Simulation summary

rev-vdW-DF2 run on potassium palladium fluoride K2PdF4 [No. 12] finished: total spin moment per formula unit = 0.00 μB
HSE06 hybrid DFT run on CaCdGe2N4 [No. 82] finished: net moment per formula unit = 0.00 μB